Simulation summary

Crystal, Symmetry, Method, Remark, Result
Sc2GeO2, I4/mmm, MACE-MPA-0 (machine-learned potential), -, cell volume 160.1 Å³; number of formula units Z 2
LiPtBi2, P-3m1, r²SCAN, -, cell volume 93.16 Å³; number of formula units Z 1
Ba2CuTlO5, P4/mmm, GGA-PBE, -, unit cell volume 144.4 Å³; number of formula units Z 1; volume per atom 16.04 Å³
HfNbC, R3m, PET-OMAD-S (machine-learned potential), -, "cell volume (hexagonal axes, Z = 3) 134.5 Å³"
CuAl5Ir, "P-6m2, hexagonal", GGA-PBE, -, unit cell volume (Z = 2) 213.4 Å³
Ga6In2CdZn3Sr3, "C2, monoclinic", PET-MAD-S 1.6 (machine-learned potential), -, unit cell volume 658.5 Å³; number of formula units Z 2
IrCrTa2, "P4/mmm, tetragonal", GGA-PBEsol, -, volume of the conventional unit cell (Z = 1) 60.42 Å³; volume per atom 15.11 Å³
Al2PtRu3Ti2, "I-4m2, tetragonal", vdW-DF3-opt1, -, volume of the conventional unit cell 222.5 Å³; number of atoms in the cell 16; volume per atom 13.91 Å³
Ir6Co2Fe, "P-31m, trigonal", GGA-PBEsol, not the ground state, conventional cell volume 117.6 Å³; number of atoms in the cell 9
Cu6ZrY2, "P6/mmm, hexagonal", GGA-PBEsol, -, conventional cell volume (9 atoms) 149.5 Å³; volume per atom 16.61 Å³
Zn2Rh2Mg2Pr, "P42/mnm, tetragonal", r²SCAN, -, unit cell volume 249.8 Å³; number of formula units Z 2; volume per atom 17.84 Å³
Ti3CuAl2, Pm, r²SCAN, -, unit cell volume (Z = 1) 93.61 Å³; volume per atom 15.60 Å³